Q: What does DFT-PBE give for LiNCO (space group R3m)?
A: The volume of the unit cell (hexagonal axes) is 135.6 Å³ and the number of atoms in the cell is 12.

Q: What does PET-OMat-S (machine-learned potential) give for the Sr-Ca-Mg compound Sr5CaMg4 (space group P4/mmm)?
A: The volume of the unit cell is 389.2 Å³, the number of formula units Z is 1 and the volume per atom is 38.92 Å³.